First-principles data

With HSE06+D3, we obtain for C10H10Fe in P21/c (at 4 GPa) a maximum first-shell bond length around iron of 2.036 Å and a (V − V_0)/V_0 of -18.16 %.